Computed values

r2SCAN meta-GGA run on antiperovskite AlCHo3 finished: ε_2 at 0.5 eV excluding the intraband (Drude) term = 28, ε_2 at 0.75 eV excluding the intraband (Drude) term = 21, ε_2 at 1 eV excluding the intraband (Drude) term = 17, ε_2 at 1.25 eV excluding the intraband (Drude) term = 16, ε_2 at 1.5 eV excluding the intraband (Drude) term = 14, ε_2 at 2 eV excluding the intraband (Drude) term = 16
r²SCAN+rVV10 run on BeHgTe2 [#33] finished: bulk elastic modulus = 51 GPa
r2SCAN meta-GGA run on CaLaMg4Pt2 [#38] finished: average volume per atom = 23.1 Å³ per atom
HSE06 hybrid DFT run on In4S2SeTe3 [#1], biaxially strained by -1% in the (010) plane finished: lowest optical phonon frequency at Γ (imaginary shown as negative) = 35.12 cm^-1
r²SCAN+rVV10 run on LaSe2Sr [#123] finished: shear modulus = 35.6 GPa, Young's modulus of elasticity = 89.4 GPa, Poisson coefficient = 0.26, ρ_calc = 5.52 g/cc, bulk modulus = 61.3 GPa, elastic anisotropy index Aᵁ = 1.7
r2SCAN meta-GGA run on PPtY [#187] finished: L* (CIELAB colour) = 70, CIE 1976 a* coordinate = 4, CIELAB chroma C* = 7
r²SCAN+rVV10 shifted to the HSE06 gap run on Ba4Co2I5S4 [#87] finished: n(0) = 2.19, electronic contribution to the dielectric constant = 4.80, n(589 nm) = 2.37, long-wavelength Δn = 0.111, birefringence at 589 nm = 0.161, photon energy at which the direct absorption coefficient reaches 1 μm⁻¹ = 2.33 eV
r2SCAN meta-GGA run on NbV2Ge6 [C222] finished: net magnetic moment μ = 0.11 μ_B/atom
r²SCAN+rVV10 shifted to the HSE06 gap run on BaMnSe2 [#14] finished: principal refractive index at 589 nm (27° from a) = 2.33, index of refraction along b at a wavelength of 589 nm = 2.38, refractive index at 589 nm at 35° to the c axis = 2.43
r2SCAN meta-GGA run on SrNi4B4 [P42/n] finished: ⟨q_Bader⟩(Sr) = 1.37 e, ⟨q_Bader⟩(Ni) = -0.03 e, ⟨q_Bader⟩(B) = -0.31 e
MACE-MPA-0 (machine-learned potential) run on Fe2HfIn [#123] finished: bulk elastic modulus = 126 GPa
r²SCAN+rVV10 shifted to the HSE06 gap run on C14H15NO2 [#2] finished: photon energy at which the direct absorption coefficient reaches 1 μm⁻¹ = 3.74 eV, calculated E_onset − E_g = 0.06 eV, photon energy at which the direct absorption coefficient reaches 10 μm⁻¹ = 3.75 eV, absorption coefficient at 589 nm from direct transitions = 0.00 per μm, limiting efficiency of a 0.5-micrometre-thick solar cell based on the direct absorption spectrum = 0.4 %